Q: What does DFT-HSE06 give for Pb<sub>4</sub>Na<sub>2</sub>Rb<sub>2</sub>Sb<sub>3</sub>As (#8)?
A: The cell volume V is 859.3 Å³, the number of formula units Z is 2 and the volume per atom is 35.81 Å³.

Q: What does MACE-MPA-0+D3(BJ) (machine-learned potential) give for Bi<sub>2</sub>Si<sub>3</sub>O<sub>9</sub> (#176)?
A: The volume of the unit cell (28 atoms) is 387.9 Å³ and the volume per atom is 13.85 Å³.

Q: What does PET-OMat-S (machine-learned potential) give for Sr2MnO3Cl (P4/nmm)?
A: The unit cell volume is 230.0 Å³ and the number of atoms in the cell is 14.

Task: estimate the DFT-r2SCAN result for NbHf<sub>3</sub>H<sub>8</sub> (#221).
Answer: volume of the conventional unit cell 101.5 Å³ and number of formula units Z 1

Task: estimate the DFT-r2SCAN result for wurtzite Si<sub>0.5</sub>Ge<sub>0.5</sub>.
Answer: unit-cell volume (4 atoms) 85.13 Å³

Q: What does DFT-r2SCAN give for Ru<sub>9</sub>Li (#164)?
A: The unit cell volume is 550.4 Å³, the number of formula units Z is 4 and the volume per atom is 13.76 Å³.

Q: What does PBE+U give for Ti<sub>2</sub>HfPb<sub>3</sub>O<sub>9</sub> (#35)?
A: The unit cell volume is 407.7 Å³, the number of formula units Z is 2 and the volume per atom is 13.59 Å³.

Q: What does DFT-r2SCAN give for Th<sub>5</sub>Cu<sub>2</sub>P<sub>2</sub>O<sub>8</sub> (#139)?
A: The unit cell volume is 515.8 Å³ and the number of formula units Z is 2.

Task: estimate the DFT-HSE06 result for Cs2RbIrO6 (Fm-3m).
Answer: conventional cell volume 787.3 Å³ and number of atoms in the cell 40

Task: estimate the DFT-r2SCAN result for Ca<sub>2</sub>SrP<sub>2</sub> (#164).
Answer: cell volume 143.7 Å³ and number of atoms in the cell 5

Q: What does DFT-r2SCAN give for Au<sub>2</sub>Y<sub>3</sub>Si (#123)?
A: The cell volume is 136.3 Å³ and the number of atoms in the cell is 6.

Q: What does DFT-PBEsol give for AlB2-type ScB<sub>2</sub>?
A: The unit-cell volume is 29.57 Å³ and the number of formula units Z is 1.

Task: estimate the r²SCAN+rVV10 result for MgIn2SiP4 (Pc).
Answer: unit-cell volume 368.8 Å³ and number of formula units Z 2

Q: What does r²SCAN+D4 give for Mo3S6Br2 (Amm2)?
A: The conventional cell volume is 517.4 Å³ and the number of formula units Z is 2.

Q: What does DFT-r2SCAN give for Co2NiAl3 (P4/mmm)?
A: The volume of the conventional unit cell is 69.30 Å³, the number of formula units Z is 1 and the volume per atom is 11.55 Å³.

Task: estimate the r²SCANh result for IrGa32As7P24 (P-43m).
Answer: volume of the conventional unit cell (Z = 1) 1325 Å³